a-HfBaSiZrON (19.3 at.% Hf, 9.3 at.% Ba, 7 at.% Si, 3.1 at.% Zr, 47.8 at.% O and 13.5 at.% N)
functional: r2SCAN+rVV10
remark: a learned potential made the glass; this method failed its lab check; its conductivities tend to be low
Allen-Feldman thermal conductivity (600 K): 0.663 W/(m K)

amorphous Si75K25 oxide
functional: r2SCAN+rVV10
remark: a learned potential made the glass; the cells have voids; this method failed its lab check; its conductivities tend to be low
Allen-Feldman thermal conductivity (100 K): 0.355 W/(m K)
Allen-Feldman thermal conductivity (150 K): 0.470 W/(m K)
Allen-Feldman thermal conductivity (200 K): 0.551 W/(m K)
Allen-Feldman thermal conductivity (250 K): 0.609 W/(m K)
Allen-Feldman thermal conductivity (400 K): 0.715 W/(m K)
Allen-Feldman thermal conductivity (500 K): 0.754 W/(m K)

amorphous Ta36Al35Hf29 oxide
functional: r2SCAN+rVV10
remark: a learned potential made the glass; this method failed its lab check; its conductivities tend to be low
Allen-Feldman thermal conductivity (600 K): 0.920 W/(m K)

amorphous Si95B5 oxide
functional: r2SCAN+rVV10
remark: a learned potential made the glass; this method failed its lab check; its conductivities tend to be low
Allen-Feldman thermal conductivity (100 K): 0.471 W/(m K)
Allen-Feldman thermal conductivity (150 K): 0.657 W/(m K)
Allen-Feldman thermal conductivity (200 K): 0.787 W/(m K)
Allen-Feldman thermal conductivity (250 K): 0.882 W/(m K)
Allen-Feldman thermal conductivity (400 K): 1.05 W/(m K)
Allen-Feldman thermal conductivity (500 K): 1.11 W/(m K)

amorphous tin zinc tungsten oxide (Zn/(Sn+Zn+W) = 0.22, W/(Sn+Zn+W) = 0.13)
functional: r2SCAN+rVV10
remark: a learned potential made the glass; this method failed its lab check; its conductivities tend to be low
Allen-Feldman thermal conductivity (100 K): 0.408 W/(m K)
Allen-Feldman thermal conductivity (150 K): 0.541 W/(m K)
Allen-Feldman thermal conductivity (200 K): 0.633 W/(m K)
Allen-Feldman thermal conductivity (250 K): 0.697 W/(m K)
Allen-Feldman thermal conductivity (400 K): 0.799 W/(m K)
Allen-Feldman thermal conductivity (500 K): 0.830 W/(m K)

a-AlON (44.8 at.% Al, 31.5 at.% O and 23.8 at.% N)
functional: r2SCAN+rVV10
remark: a learned potential made the glass; this method failed its lab check; its conductivities tend to be low
Allen-Feldman thermal conductivity (600 K): 1.98 W/(m K)

amorphous hafnium silicon titanium oxide (Hf₀.₆₄Si₀.₃Ti₀.₀₆O₂)
functional: r2SCAN+rVV10
remark: a learned potential made the glass; this method failed its lab check; its conductivities tend to be low
Allen-Feldman thermal conductivity (100 K): 0.327 W/(m K)
Allen-Feldman thermal conductivity (150 K): 0.451 W/(m K)
Allen-Feldman thermal conductivity (200 K): 0.544 W/(m K)
Allen-Feldman thermal conductivity (250 K): 0.613 W/(m K)
Allen-Feldman thermal conductivity (400 K): 0.732 W/(m K)
Allen-Feldman thermal conductivity (500 K): 0.771 W/(m K)

amorphous gallium tin hafnium oxide (Sn/(Ga+Sn+Hf) = 0.29, Hf/(Ga+Sn+Hf) = 0.1)
functional: r2SCAN+rVV10
remark: a learned potential made the glass; this method failed its lab check; its conductivities tend to be low
Allen-Feldman thermal conductivity (600 K): 0.976 W/(m K)

amorphous lead bismuth tellurium oxide (Bi/(Pb+Bi+Te) = 0.3, Te/(Pb+Bi+Te) = 0.2)
functional: r2SCAN+rVV10
remark: a learned potential made the glass; this method failed its lab check; its conductivities tend to be low
Allen-Feldman thermal conductivity (100 K): 0.207 W/(m K)
Allen-Feldman thermal conductivity (150 K): 0.261 W/(m K)
Allen-Feldman thermal conductivity (200 K): 0.299 W/(m K)
Allen-Feldman thermal conductivity (250 K): 0.324 W/(m K)
Allen-Feldman thermal conductivity (400 K): 0.361 W/(m K)
Allen-Feldman thermal conductivity (500 K): 0.372 W/(m K)

amorphous hafnium zirconium tantalum silicon oxide (Zr/(Hf+Zr+Ta+Si) = 0.23, Ta/(Hf+Zr+Ta+Si) = 0.15, Si/(Hf+Zr+Ta+Si) = 0.05)
functional: r2SCAN+rVV10
remark: a learned potential made the glass; this method failed its lab check; its conductivities tend to be low
Allen-Feldman thermal conductivity (100 K): 0.409 W/(m K)
Allen-Feldman thermal conductivity (150 K): 0.571 W/(m K)
Allen-Feldman thermal conductivity (200 K): 0.694 W/(m K)
Allen-Feldman thermal conductivity (250 K): 0.784 W/(m K)
Allen-Feldman thermal conductivity (400 K): 0.930 W/(m K)
Allen-Feldman thermal conductivity (500 K): 0.976 W/(m K)

a-Se-As-In (28 at.% As and 12 at.% In, balance Se)
functional: r2SCAN+rVV10
remark: a learned potential made the glass; this method failed its lab check; its conductivities tend to be low
Allen-Feldman thermal conductivity (600 K): 0.167 W/(m K)

amorphous boron silicon oxide (Si/(B+Si) = 0.45)
functional: r2SCAN+rVV10
remark: a learned potential made the glass; the cells have voids; this method failed its lab check; its conductivities tend to be low
Allen-Feldman thermal conductivity (600 K): 0.887 W/(m K)

a-ITZO (Zn:In:Sn = 50:40:10)
functional: r2SCAN+rVV10
remark: a learned potential made the glass; this method failed its lab check; its conductivities tend to be low
Allen-Feldman thermal conductivity (600 K): 0.861 W/(m K)

amorphous silicon aluminum strontium oxide (Al/(Si+Al+Sr) = 0.15, Sr/(Si+Al+Sr) = 0.12)
functional: r2SCAN+rVV10
remark: a learned potential made the glass; this method failed its lab check; its conductivities tend to be low
Allen-Feldman thermal conductivity (600 K): 1.07 W/(m K)

amorphous indium tin zirconium oxide (In₀.₇₇Sn₀.₁₈Zr₀.₀₅O₁.₆₁₅)
functional: r2SCAN+rVV10
remark: a learned potential made the glass; this method failed its lab check; its conductivities tend to be low
Allen-Feldman thermal conductivity (100 K): 0.453 W/(m K)
Allen-Feldman thermal conductivity (150 K): 0.597 W/(m K)
Allen-Feldman thermal conductivity (200 K): 0.696 W/(m K)
Allen-Feldman thermal conductivity (250 K): 0.764 W/(m K)
Allen-Feldman thermal conductivity (400 K): 0.868 W/(m K)
Allen-Feldman thermal conductivity (500 K): 0.898 W/(m K)

a-Al-B-O (cation ratio Al:B = 79:21)
functional: r2SCAN+rVV10
remark: a learned potential made the glass; this method failed its lab check; its conductivities tend to be low
Allen-Feldman thermal conductivity (100 K): 0.503 W/(m K)
Allen-Feldman thermal conductivity (150 K): 0.793 W/(m K)
Allen-Feldman thermal conductivity (200 K): 1.02 W/(m K)
Allen-Feldman thermal conductivity (250 K): 1.19 W/(m K)
Allen-Feldman thermal conductivity (400 K): 1.47 W/(m K)
Allen-Feldman thermal conductivity (500 K): 1.57 W/(m K)

a-ITO (In:Sn = 77:23)
functional: r2SCAN+rVV10
remark: a learned potential made the glass; this method failed its lab check; its conductivities tend to be low
Allen-Feldman thermal conductivity (600 K): 0.872 W/(m K)

amorphous hafnium magnesium oxide (Hf₀.₉₄Mg₀.₀₆O₁.₉₄)
functional: r2SCAN+rVV10
remark: a learned potential made the glass; this method failed its lab check; its conductivities tend to be low
Allen-Feldman thermal conductivity (100 K): 0.411 W/(m K)
Allen-Feldman thermal conductivity (150 K): 0.569 W/(m K)
Allen-Feldman thermal conductivity (200 K): 0.689 W/(m K)
Allen-Feldman thermal conductivity (250 K): 0.778 W/(m K)
Allen-Feldman thermal conductivity (400 K): 0.920 W/(m K)
Allen-Feldman thermal conductivity (500 K): 0.964 W/(m K)

a-As-Te-Se (30 at.% Te and 21 at.% Se, balance As)
functional: r2SCAN+rVV10
remark: a learned potential made the glass; this method failed its lab check; its conductivities tend to be low
Allen-Feldman thermal conductivity (100 K): 0.121 W/(m K)
Allen-Feldman thermal conductivity (150 K): 0.126 W/(m K)
Allen-Feldman thermal conductivity (200 K): 0.129 W/(m K)
Allen-Feldman thermal conductivity (250 K): 0.130 W/(m K)
Allen-Feldman thermal conductivity (400 K): 0.131 W/(m K)
Allen-Feldman thermal conductivity (500 K): 0.131 W/(m K)

amorphous tantalum titanium hafnium oxide (Ti/(Ta+Ti+Hf) = 0.36, Hf/(Ta+Ti+Hf) = 0.1)
functional: r2SCAN+rVV10
remark: a learned potential made the glass; this method failed its lab check; its conductivities tend to be low
Allen-Feldman thermal conductivity (600 K): 0.937 W/(m K)

a-SiC₈.₀₉₁ (density 3.146 g/cm³)
functional: r2SCAN+rVV10
remark: a learned potential made the glass; this method failed its lab check; its conductivities tend to be low
Allen-Feldman thermal conductivity (100 K): 0.403 W/(m K)
Allen-Feldman thermal conductivity (150 K): 0.747 W/(m K)
Allen-Feldman thermal conductivity (200 K): 1.09 W/(m K)
Allen-Feldman thermal conductivity (250 K): 1.40 W/(m K)
Allen-Feldman thermal conductivity (400 K): 2.04 W/(m K)
Allen-Feldman thermal conductivity (500 K): 2.30 W/(m K)

amorphous Hf78Si22 oxynitride with 50% N
functional: r2SCAN+rVV10
remark: a learned potential made the glass; this method failed its lab check; its conductivities tend to be low
Allen-Feldman thermal conductivity (600 K): 0.859 W/(m K)

a-Si-N-O (12 at.% N and 7 at.% O, balance Si, density 2.475 g/cm³)
functional: r2SCAN+rVV10
remark: a learned potential made the glass; this method failed its lab check; its conductivities tend to be low
Allen-Feldman thermal conductivity (600 K): 0.831 W/(m K)

a-Si₀.₂₉C₀.₅₉₁N₀.₁₁₈:H (7 at.% H, density 2.098 g/cm³)
functional: r2SCAN+rVV10
remark: a learned potential made the glass; this method failed its lab check; its conductivities tend to be low
Allen-Feldman thermal conductivity (600 K): 1.14 W/(m K)

amorphous hafnium zirconium yttrium titanium oxide (Zr/(Hf+Zr+Y+Ti) = 0.29, Y/(Hf+Zr+Y+Ti) = 0.12, Ti/(Hf+Zr+Y+Ti) = 0.08)
functional: r2SCAN+rVV10
remark: a learned potential made the glass; this method failed its lab check; its conductivities tend to be low
Allen-Feldman thermal conductivity (100 K): 0.416 W/(m K)
Allen-Feldman thermal conductivity (150 K): 0.590 W/(m K)
Allen-Feldman thermal conductivity (200 K): 0.720 W/(m K)
Allen-Feldman thermal conductivity (250 K): 0.814 W/(m K)
Allen-Feldman thermal conductivity (400 K): 0.963 W/(m K)
Allen-Feldman thermal conductivity (500 K): 1.01 W/(m K)

amorphous Si49Al26Ba25 oxide
functional: r2SCAN+rVV10
remark: a learned potential made the glass; this method failed its lab check; its conductivities tend to be low
Allen-Feldman thermal conductivity (100 K): 0.345 W/(m K)
Allen-Feldman thermal conductivity (150 K): 0.467 W/(m K)
Allen-Feldman thermal conductivity (200 K): 0.552 W/(m K)
Allen-Feldman thermal conductivity (250 K): 0.614 W/(m K)
Allen-Feldman thermal conductivity (400 K): 0.724 W/(m K)
Allen-Feldman thermal conductivity (500 K): 0.763 W/(m K)

a-HfSiON (25 at.% Hf, 13.5 at.% Si, 30.8 at.% O and 30.8 at.% N)
functional: r2SCAN+rVV10
remark: a learned potential made the glass; this method failed its lab check; its conductivities tend to be low
Allen-Feldman thermal conductivity (100 K): 0.325 W/(m K)
Allen-Feldman thermal conductivity (150 K): 0.449 W/(m K)
Allen-Feldman thermal conductivity (200 K): 0.548 W/(m K)
Allen-Feldman thermal conductivity (250 K): 0.626 W/(m K)
Allen-Feldman thermal conductivity (400 K): 0.763 W/(m K)
Allen-Feldman thermal conductivity (500 K): 0.809 W/(m K)

a-ZTO (Zn:Sn = 78:22)
functional: r2SCAN+rVV10
remark: a learned potential made the glass; this method failed its lab check; its conductivities tend to be low
Allen-Feldman thermal conductivity (600 K): 0.919 W/(m K)

amorphous Ta55Hf27Zr10Nb8 oxide
functional: r2SCAN+rVV10
remark: a learned potential made the glass; this method failed its lab check; its conductivities tend to be low
Allen-Feldman thermal conductivity (600 K): 0.850 W/(m K)

a-Se-Sb (15 at.% Sb, balance Se)
functional: r2SCAN+rVV10
remark: a learned potential made the glass; this method failed its lab check; its conductivities tend to be low
Allen-Feldman thermal conductivity (600 K): 0.136 W/(m K)

a-Se-Ge-Sb (32 at.% Ge and 27 at.% Sb, balance Se)
functional: r2SCAN+rVV10
remark: a learned potential made the glass; this method failed its lab check; its conductivities tend to be low
Allen-Feldman thermal conductivity (100 K): 0.155 W/(m K)
Allen-Feldman thermal conductivity (150 K): 0.163 W/(m K)
Allen-Feldman thermal conductivity (200 K): 0.167 W/(m K)
Allen-Feldman thermal conductivity (250 K): 0.169 W/(m K)
Allen-Feldman thermal conductivity (400 K): 0.171 W/(m K)
Allen-Feldman thermal conductivity (500 K): 0.171 W/(m K)

a-AlMgBON (29.2 at.% Al, 9.9 at.% Mg, 3.9 at.% B, 51.9 at.% O and 5.1 at.% N)
functional: r2SCAN+rVV10
remark: a learned potential made the glass; this method failed its lab check; its conductivities tend to be low
Allen-Feldman thermal conductivity (100 K): 0.559 W/(m K)
Allen-Feldman thermal conductivity (150 K): 0.870 W/(m K)
Allen-Feldman thermal conductivity (200 K): 1.10 W/(m K)
Allen-Feldman thermal conductivity (250 K): 1.26 W/(m K)
Allen-Feldman thermal conductivity (400 K): 1.53 W/(m K)
Allen-Feldman thermal conductivity (500 K): 1.62 W/(m K)